DFT results

[r2SCAN+U and HSE06] CrSrNaF₆ in P2₁/c: optical permittivity ε_opt = 2.12, lattice contribution to the permittivity ε_latt = 5.99, refractive index n = 1.46, optical birefringence = 0.019, reflectance in the transparent region below the gap = 0.035, αel = 8.02 Å³ per formula unit
[r2SCAN and r2SCAN+rVV10] PdK₂As₂ in Cmcm: optical permittivity ε_opt = 7.54, lattice contribution to the permittivity ε_latt = 3.96, refractive index n = 2.75, optical birefringence = 0.617, reflectance in the transparent region below the gap = 0.217, αel = 22.4 Å³ per formula unit
[r2SCAN+U and HSE06] Fe₂CaO₄ in Pnma: optical permittivity ε_opt = 5.09, lattice contribution to the permittivity ε_latt = 15.6, refractive index n = 2.26, optical birefringence = 0.081, reflectance in the transparent region below the gap = 0.149, αel = 10.3 Å³ per formula unit
[r2SCAN] HfBa₂O₂S₂ in I4/mmm: optical permittivity ε_opt = 4.97, lattice contribution to the permittivity ε_latt = 69.4, refractive index n = 2.23, optical birefringence = 0.038, reflectance in the transparent region below the gap = 0.145, αel = 20.0 Å³ per formula unit
[r2SCAN and r2SCAN+rVV10] PtTl₂Cl₆ in Fm3̄m: optical permittivity ε_opt = 4.28, lattice contribution to the permittivity ε_latt = 8.46, refractive index n = 2.07, optical birefringence = 0.000, reflectance in the transparent region below the gap = 0.121, αel = 28.4 Å³ per formula unit
[r2SCAN and r2SCAN+rVV10] BiYOSe₂ in P4/nmm: optical permittivity ε_opt = 14.8, lattice contribution to the permittivity ε_latt = 79.8, refractive index n = 3.84, optical birefringence = 1.535, reflectance in the transparent region below the gap = 0.344, αel = 22.9 Å³ per formula unit
[HSE06] MgSr₃Ge₂O₈ in C2/c: optical permittivity ε_opt = 3.13, refractive index n = 1.77, optical birefringence = 0.031, reflectance in the transparent region below the gap = 0.077, αel = 18.8 Å³ per formula unit
[HSE06] MoSrF₅ in C2/c: optical permittivity ε_opt = 2.13, refractive index n = 1.46, optical birefringence = 0.012, reflectance in the transparent region below the gap = 0.035, αel = 8.02 Å³ per formula unit
[r2SCAN+U and HSE06] ZnCrO₅P in C2/c: optical permittivity ε_opt = 3.39, refractive index n = 1.84, optical birefringence = 0.145, reflectance in the transparent region below the gap = 0.088, αel = 9.53 Å³ per formula unit, largest ωLO among the polar modes = 1153 cm-1
[HSE06] Ta₂MgSr₃O₉ in P3̄m1: optical permittivity ε_opt = 3.84, refractive index n = 1.96, optical birefringence = 0.021, reflectance in the transparent region below the gap = 0.105, αel = 22.4 Å³ per formula unit
[r2SCAN] Be₃ZnRbF₉ in P6̄c2: optical permittivity ε_opt = 1.88, lattice contribution to the permittivity ε_latt = 2.68, refractive index n = 1.37, optical birefringence = 0.007, reflectance in the transparent region below the gap = 0.025, αel = 10.1 Å³ per formula unit
[HSE06] CrGeSbO₆ in P4₂nm: optical permittivity ε_opt = 4.24, refractive index n = 2.06, optical birefringence = 0.130, reflectance in the transparent region below the gap = 0.120, αel = 11.5 Å³ per formula unit
[r2SCAN] SnCdP₂ in I4̄2d (remark: a coarse k-mesh leaves it low): optical relative permittivity ε_opt = 9.9; vs lab value: electronic permittivity 10 (chalcopyrite)
[HSEsol] wurtzite CdSe in P6₃mc: optical permittivity ε_opt = 6.13; vs lab value: electronic permittivity 6
[HSE06] Ge2Ta2O8(SO4) in Cc: optical permittivity ε_opt = 2.92, refractive index n = 1.71, optical birefringence = 0.040, reflectance in the transparent region below the gap = 0.068, αel = 24.6 Å³ per formula unit
[r2SCAN+U and HSE06] MoGaO₄ in I4₁md: optical permittivity ε_opt = 5.30, lattice contribution to the permittivity ε_latt = 21.7, refractive index n = 2.30, optical birefringence = 0.071, reflectance in the transparent region below the gap = 0.156, αel = 8.96 Å³ per formula unit
[r2SCAN] HgLiI₃ in Cmc2₁: optical permittivity ε_opt = 4.73
[HSE06] BaSi2S5 in Fd-3m: optical permittivity ε_opt = 4.26, refractive index n = 2.06, optical birefringence = 0.000, reflectance in the transparent region below the gap = 0.121, αel = 24.7 Å³ per formula unit
[r2SCAN and r2SCAN+rVV10] Pd(NO3)2 in P21/c: optical permittivity ε_opt = 3.79, lattice contribution to the permittivity ε_latt = 1.17, refractive index n = 1.95, optical birefringence = 0.319, reflectance in the transparent region below the gap = 0.103, αel = 12.1 Å³ per formula unit
[HSE06] Y2MoO6 in I41/acd: optical permittivity ε_opt = 4.04, refractive index n = 2.01, optical birefringence = 0.015, reflectance in the transparent region below the gap = 0.113, αel = 13.9 Å³ per formula unit
[r2SCAN] MgZnO2 in P3m1: optical permittivity ε_opt = 3.67, lattice contribution to the permittivity ε_latt = 7.28, refractive index n = 1.92, optical birefringence = 0.037, reflectance in the transparent region below the gap = 0.099, αel = 4.81 Å³ per formula unit
[r2SCAN+U and HSE06] olivine NiLiAsO₄: optical permittivity ε_opt = 3.28, lattice contribution to the permittivity ε_latt = 4.50, refractive index n = 1.81, optical birefringence = 0.038, reflectance in the transparent region below the gap = 0.083, αel = 7.62 Å³ per formula unit
[r2SCAN and HSE06] TbCuSO₇H₃ in Pnma: optical permittivity ε_opt = 2.80, lattice contribution to the permittivity ε_latt = 4.89, refractive index n = 1.67, optical birefringence = 0.045, reflectance in the transparent region below the gap = 0.064, αel = 12.3 Å³ per formula unit
[r2SCAN] Ag₃RbS₂ in C2/m: optical permittivity ε_opt = 6.50, lattice contribution to the permittivity ε_latt = 6.63, refractive index n = 2.55, optical birefringence = 0.396, reflectance in the transparent region below the gap = 0.190, αel = 21.5 Å³ per formula unit
[r2SCAN] ZnSb₂O₄ in P4₂/mbc: optical permittivity ε_opt = 4.50, lowest zone-center optical phonon frequency = 52 cm-1, wavenumber of the highest vibrational mode at the Brillouin zone center with TO–LO splitting = 740 cm-1
[HSE06] glaserite-type Mo₂NaCs₃O₈: optical permittivity ε_opt = 2.70, refractive index n = 1.64, optical birefringence = 0.030, reflectance in the transparent region below the gap = 0.059, αel = 24.7 Å³ per formula unit
[HSE06] MoGaSrO₅ in C2/c: optical permittivity ε_opt = 4.99, refractive index n = 2.23, optical birefringence = 0.560, reflectance in the transparent region below the gap = 0.145, αel = 14.7 Å³ per formula unit
[HSE06] Al₂H₃P₃O₉ in P6₃/m: optical permittivity ε_opt = 2.44, refractive index n = 1.56, optical birefringence = 0.016, reflectance in the transparent region below the gap = 0.048, αel = 14.8 Å³ per formula unit
[HSE06] MgCuAs in P4/nmm: optical permittivity ε_opt = 14.5, refractive index n = 3.81, optical birefringence = 0.215, reflectance in the transparent region below the gap = 0.342, αel = 9.61 Å³ per formula unit
[PBEsol+U, on the structure from r2SCAN+rVV10] SnMnCs₂Te₄ in Fddd: optical permittivity ε_opt = 6.75
[r2SCAN+U and HSE06] V3O7 in C2/c: optical permittivity ε_opt = 4.76, lattice contribution to the permittivity ε_latt = 10.6, refractive index n = 2.18, optical birefringence = 0.156, reflectance in the transparent region below the gap = 0.138, αel = 16.2 Å³ per formula unit
[HSE06] mottramite (PbCuVO₅H): optical permittivity ε_opt = 4.46, refractive index n = 2.11, optical birefringence = 0.104, reflectance in the transparent region below the gap = 0.128, αel = 13.8 Å³ per formula unit